Computed values

Task: estimate the HSE06 hybrid DFT result for a (110)-oriented surface of KB5O7(OH)2·H2O [P2_1/c] (terminated by H over BO, from the bulk band edges).
Answer: surface IP 8.23 eV

Q: What does r2SCAN meta-GGA give for a (011)-oriented surface of CuAlTeS [I2_12_12_1] (terminated by Cu over Te, from the bulk band edges)?
A: The surface IP is 5.02 eV.

Q: What does r2SCAN meta-GGA give for a (-113)-oriented surface of Ca4TiN4 [P-1]?
A: The surface IP is 2.87 eV.

Task: estimate the HSE06 hybrid DFT result for a (110)-oriented surface of MgCd2Se2S [Cmc2_1] (terminated by MgCdSeS over CdSe, from the bulk band edges).
Answer: surface IP 6.53 eV

Q: What does HSE06 hybrid DFT give for a (110)-oriented surface of GaAlSb2 [I-42d] (terminated by GaAlSb2 over GaAlSb2, from the bulk band edges)?
A: The surface IP is 4.99 eV.

Q: What does r2SCAN meta-GGA give for a (101)-oriented surface of MgSn2O3 [Pnma] (terminated by Sn (out of SnO) over O (out of Sn2O), Sn, O, Mg, O, 2 Sn (out of Sn2O), O (out of SnO) and O, from the bulk band edges)?
A: The surface IP is 4.98 eV.

Q: What does r2SCAN meta-GGA give for the (211) surface of CeRu4P12 [Im-3] (ending in P over CeRu2, from the bulk band edges)?
A: The surface IP is 4.34 eV.

Q: What does r2SCAN meta-GGA give for a (01-12)-oriented surface of AgMgF3 [R-3c] (terminated by F over Mg, from the bulk band edges)?
A: The surface IP is 6.36 eV.

Task: estimate the HSE06 hybrid DFT result for a (0001)-oriented surface of La3SnO6 [R-3] (terminated by a half-occupied layer of Sn over 3 O, from the bulk band edges).
Answer: surface IP 4.29 eV

Q: What does HSE06 hybrid DFT give for a (10-11)-oriented surface of huntite-type YGa3(BO3)4 (terminated by 2 O over Ga, from the bulk band edges)?
A: The surface IP is 8.88 eV.

In experiments on SiO2 (amorphous), the surface ionisation energy is 9.4 eV.
Q: What does HSE06 hybrid DFT give for the (101) surface of alpha-cristobalite SiO2 [P41212] (ending in O over SiO, from the bulk band edges)?
A: The surface IP is 8.61 eV.

Q: What does HSE06 hybrid DFT give for a (02-21)-oriented surface of Sr4HfO6 [R-3c] (terminated by O over Sr2O (out of Sr2O2) and O, from the bulk band edges)?
A: The surface IP is 5.32 eV.

Task: estimate the r2SCAN meta-GGA result for a (110)-oriented surface of Cs2Au2Sn [I4_1/amd].
Answer: surface IP 2.55 eV

Q: What does r²SCAN+rVV10 give for the (103) surface of Cu2BeGeTe4 [I-4] (ending in Te over Cu, Te and Ge, from the bulk band edges)?
A: The surface IP is 5.16 eV.

Q: What does r2SCAN meta-GGA give for the (101) surface of Sr3Sc2O6 [I4/mmm]?
A: The surface IP is 4.65 eV.

Q: What does r2SCAN meta-GGA give for a (100)-oriented surface of NaAgN2O4 [Fdd2] (film 3.8 angstroms in thickness)?
A: The surface IP is 5.94 eV.

As measured, Zn2SnO4 (Fd-3m) has a surface ionisation energy of 7.94 eV.
Q: What does r2SCAN meta-GGA give for the (001) surface of inverse spinel Zn2SnO4 [Imma] (ending in Sn2O4 over Zn, from the bulk band edges)?
A: The surface IP is 5.80 eV.

Q: What does r2SCAN meta-GGA give for the (100) surface of double perovskite Ba2YSbO6 [Fm-3m] (ending in YSbO4 over O, from the bulk band edges)?
A: The surface IP is 5.56 eV.

Q: What does HSE06 hybrid DFT give for a (111)-oriented surface of cubic Mg2Si (terminated by Mg over Si, from the bulk band edges)?
A: The surface IP is 3.35 eV.

Q: What does r2SCAN meta-GGA give for a (210)-oriented surface of lime (CaO) (terminated by a half-occupied layer of CaO over CaO, from the bulk band edges)?
A: The surface IP is 4.38 eV.

Task: estimate the HSE06 hybrid DFT result for a (10-11)-oriented surface of BaGe7P12 [R-3] (terminated by a half-occupied layer of Ba over Ge, from the bulk band edges).
Answer: surface IP 4.71 eV

Task: estimate the r2SCAN meta-GGA result for a (101)-oriented surface of Li4CuGa2SbS8 [P-42m].
Answer: surface IP 5.71 eV

Task: estimate the DFT-LDA result for a (100)-oriented surface of Mg2Sn2GeO8 [C2/m] (film 15.0 angstroms in thickness).
Answer: surface IP 6.28 eV

Task: estimate the HSE06 hybrid DFT result for a (01-12)-oriented surface of skutterudite Rh2Ge3Se3 (terminated by Se over Ge, from the bulk band edges).
Answer: surface IP 4.91 eV

Task: estimate the HSE06 hybrid DFT result for a (010)-oriented surface of matteuccite (NaHSO4·H2O) (terminated by O (out of HO) over H (out of HO) and H, from the bulk band edges).
Answer: surface IP 8.72 eV

Q: What does r²SCAN+rVV10 give for the (110) surface of BaSiSb2 [I-42d]?
A: The surface IP is 3.74 eV.

Q: What does HSE06 hybrid DFT give for a (101)-oriented surface of Ba2ReO5 [Pnma] (terminated by 2 O over Ba, from the bulk band edges)?
A: The surface IP is 2.98 eV.

Task: estimate the r²SCAN+rVV10 result for a (011)-oriented surface of Sr2ZrTe4 [Pbam] (terminated by Te over Sr, from the bulk band edges).
Answer: surface IP 4.43 eV

Task: estimate the HSE06 hybrid DFT result for a (11-20)-oriented surface of NaNd3GeS7 [P6_3] (terminated by a half-occupied layer of Na2Ge2S2 over 2 S, from the bulk band edges) (remark: 4f levels left out).
Answer: surface IP 5.78 eV

Q: What does HSE06 hybrid DFT give for a (100)-oriented surface of BaHfS3 [Pnma] (terminated by 2 S over Ba, from the bulk band edges)?
A: The surface IP is 6.75 eV.

Q: What does HSE06 hybrid DFT give for a (010)-oriented surface of KLiYF5 [P2_1/c] (terminated by Li over F, F, K, F, F and F, from the bulk band edges)?
A: The surface IP is 8.94 eV.

Q: What does r2SCAN meta-GGA give for a (100)-oriented surface of TlAgS [Pnma]?
A: The surface IP is 3.92 eV.